Computed values

| compound | space group | theory | fully spin-polarised energy range at the top of the valence band [eV] | opposite-spin CBM relative to the overall CBM [eV] |
|---|---|---|---|---|
| WSe6ICl6 | P-1 | r2SCAN+U+rVV10 | 0.06 | 0.30 |
| Ag2CuF4 | Cmmm | r2SCAN+U | 0.02 | 0.41 |
| BaAgZnF6 | C2 | r²SCAN | 0.20 | 3.43 |
| AcH2F6 | C2/m | r²SCAN | 0.23 | 6.38 |
| Rb4Y3PuSe8 | R-3m | r2SCAN+rVV10 | 0.95 | 0.55 |
| InMoO4 | Cmmm | r2SCAN+U | 0.98 | 0.55 |
| Rb2LaPuSe4 | P2/m | r2SCAN+rVV10 | 1.14 | 0.81 |
| CoSb2F8 | C2/m | r2SCAN+U+rVV10 | 0.14 | 0.15 |
| GdAgP4O12 | P21/c | r²SCAN | 0.00 | 0.35 |
| Fr2PuO2Br4 | P21/c | r2SCAN+U | 0.01 | 0.38 |
| Rb2KPbF8 | P2/m | r²SCAN | 0.04 | 2.05 |
| Tl3ZrBr6 | P21/c | r2SCAN+rVV10 | 2.58 | 0.24 |